Computed values

PET-OMat-S (machine-learned potential) run on rhombohedral Sn2GePb5 (space group R3m) finished: cell volume V (hexagonal axes, Z = 3) = 940.0 Å³
r²SCAN run on FeCo2Pt5Ni2 (space group P2/m) finished: volume of the unit cell (10 atoms) = 133.7 Å³
GFN1-xTB (tight binding) run on monoclinic ordered AlP0.5As0.5 (space group Cm) finished: unit cell volume (16 atoms) = 343.2 Å³, volume per atom = 21.45 Å³
LDA run on PdPt3Te8 (space group R-3) finished: volume of the conventional unit cell (hexagonal axes) = 839.6 Å³, number of formula units Z = 3
r²SCAN run on triclinic Y2Ba2S5 (space group P-1) finished: cell volume (Z = 2) = 527.0 Å³
PBE+D3(BJ) run on CuAu-ordered InGaSb2 (space group P-4m2) finished: cell volume = 126.5 Å³, number of formula units Z = 1
PET-OMat-S+D3(BJ) (machine-learned potential) run on orthorhombic ordered HgS0.2Te0.8 (space group Imm2) finished: volume of the conventional unit cell (20 atoms) = 661.9 Å³, volume per atom = 33.09 Å³
r²SCAN run on tetragonal PtBaN (space group P4_2/mmc) finished: unit-cell volume (Z = 2) = 125.9 Å³
SevenNet-l3i5 (machine-learned potential) run on cubic Sn3Ba (space group Pm-3m) finished: unit cell volume = 124.7 Å³, number of atoms in the cell = 4
r²SCAN run on ScHfP2 (space group I41/amd) finished: conventional cell volume (16 atoms) = 290.9 Å³
r2SCAN+rVV10 run on InGa2P3 (space group Cc) finished: volume of the unit cell = 521.8 Å³, number of atoms in the cell = 24, volume per atom = 21.74 Å³
rev-vdW-DF2 run on hexagonal TaP (space group P-62m) finished: cell volume V = 107.6 Å³, number of atoms in the cell = 6, volume per atom = 17.93 Å³
rev-vdW-DF2 run on rock salt YN (space group Fm-3m) finished: volume of the unit cell = 117.0 Å³, number of atoms in the cell = 8
PW91 run on orthorhombic PbBaAsI (space group Pmm2) finished: unit cell volume = 204.1 Å³, number of formula units Z = 1
r²SCAN run on orthorhombic TlPSe2S (space group Immm) finished: unit cell volume = 556.0 Å³, number of formula units Z = 4, volume per atom = 27.80 Å³
r2SCAN+rVV10 run on trigonal Zr6FeLaCsCl18 (space group P-31c) finished: unit cell volume (Z = 2) = 1458 Å³, volume per atom = 27.00 Å³